Ag2CdSiS3Te in P1; PET-OMat-S (machine-learned potential); unit cell volume (Z = 1) 200.3 Å³
MoSe2 in R-3m; r2SCAN+rVV10; unit cell volume (hexagonal axes) 182.5 Å³; number of atoms in the cell 9
SrAl intermetallic in Cmcm, #63; SG4; unit cell volume 261.3 Å³; number of formula units Z 4
LiBS$_3$ in Pnma, #62; r2SCAN+rVV10; unit cell volume 314.8 Å³; number of formula units Z 4
ErPt$_2$In intermetallic in P6$_3$/mmc, #194; r2SCAN; unit cell volume 158.6 Å³; number of formula units Z 2
Li$_3$Fe$_2$O$_8$ (lithium iron oxide) in C2, #5; PBE; unit cell volume (Z = 2) 340.1 Å³
SrMg$_4$O$_5$ (strontium magnesium oxide) in P2$_1$/m, #11; r2SCAN; unit cell volume (Z = 8) 924.0 Å³; volume per atom 11.55 Å³
BaTi$_5$O$_{11}$ (barium titanium oxide) in P2$_1$/c, #14; r2SCAN+rVV10; unit cell volume 797.6 Å³; number of atoms in the cell 68
SiC in I-4; MS2; unit cell volume (Z = 10) 214.5 Å³
Na$_6$O$_2$ClBr in Cmmm, #65; WC; unit cell volume 373.2 Å³; number of formula units Z 2
BiAuF$_6$ (bismuth gold fluoride) in P4$_1$2$_1$2, #92; r2SCAN; unit cell volume 1034 Å³; number of atoms in the cell 64
In$_3$CuP$_2$Se$_2$ in P$\bar{4}$m2, #115; PET-OMAD-S (machine-learned potential); unit cell volume (8 atoms) 197.9 Å³